Simulation summary

Q: What does GGA-PBE give for Na3(OH)2Br (P21/m)?
A: The signed distance to the hull of all other phases (positive above) is 19 meV per atom.